Computed values

When Zn8SeS7 in Pmn21 is calculated with r2SCAN+rVV10, the magnetization M is 0.00 Bohr magnetons per atom.
When Sr₂CoWO₆ in P1̄, no. 2 is calculated with r2SCAN+U, the magnetization M is 0.00 Bohr magnetons per atom.
When Fe₂Co in I4/mmm, no. 139 is calculated with r2SCAN+rVV10, the magnetization M is 2.47 Bohr magnetons per atom.
When Hf₅Te₄ in I4/m, no. 87 is calculated with r2SCAN+rVV10, the magnetization M is 0.00 Bohr magnetons per atom.
When UVP in Pnma, no. 62 is calculated with r2SCAN, the magnetization M is 0.42 Bohr magnetons per atom.
We ran r2SCAN on KNb₂PS₂ in P6₃/mmc, no. 194 and found that its magnetization M is 0.00 Bohr magnetons per atom.
When V2Mn2Ga in Pm is calculated with r2SCAN, the magnetization M is 0.00 Bohr magnetons per atom.
When RuOF in P3m1 is calculated with LDA, the magnetization M is 0.16 Bohr magnetons per atom.